According to DFT-r2SCAN, KBe2Sb2 [I4/mmm] has a ρ of 4.18 g/cm³, an energy relative to competing phases of 43 meV atom⁻¹, an atomization energy per atom of 2.91 eV atom⁻¹ and a Fermi-level density of states of 0.16 per eV per atom. According to r²SCAN+rVV10, VNbO₄ [P-42₁m, no. 113] has a ρ of 5.27 g/cm³, an energy relative to competing phases of -35 meV atom⁻¹ and an atomization energy per atom of 6.72 eV atom⁻¹.